First-principles data

compound, space group, system, method, remark, result
Ca2SrTe3, "Immm, orthorhombic", "substitutional N impurity at the Te site (NTe), 4j, frac. coords. 0.5 0 0.17", r2SCAN+rVV10 with HSE06 band edges, -, "zero-phonon energy for electron capture at a centre of charge 0 1.79 eV; reorganisation energy λ for electron capture by a centre of charge 0 0.62 eV; average phonon energy for electron capture in charge state 0 20 meV; S (Huang–Rhys, lower bound) for e⁻ capture at q = 0 31.0; configuration-coordinate crossing-point barrier for electron capture by the 0 charge state 0.54 eV; luminescence peak if a centre of charge 0 captures an electron radiatively 1.16 eV"
sodalite-type Mg4P6N12S, -, substitutional F impurity at the S site (FS), r2SCAN with HSE06 band edges, -, "0–0 transition energy for hole capture starting from charge state 0 3.66 eV; reorganisation energy λ for hole capture by a centre of charge 0 1.17 eV; mean phonon energy of the q → q + 1 hole-capture transition with q = 0 47 meV; lower limit on the Huang–Rhys factor for hole capture by a center of charge 0 24.7; free-to-bound emission peak (radiative hole capture, initial q = 0) 2.49 eV"
Al7BN8, Cm, "C on N's site, site 2a at 0.42 0 0.67", hybrid DFT (HSE06), -, "zero-phonon energy for electron capture at a centre of charge 0 3.20 eV; average phonon energy for electron capture in charge state 0 90 meV; PL FWHM (300 K, electron capture, initial charge 0) 0.69 eV"
Al6NaRb2F21, "C2, monoclinic", interstitial H atom (H_i), r2SCAN with HSE06 band edges, "By its imaginary polar vibration the perfect crystal would distort at 0 K, and these numbers are for the undistorted form", 0–0 transition energy for hole capture starting from charge state 0 6.85 eV; reorganisation energy λ for hole capture by a centre of charge 0 6.02 eV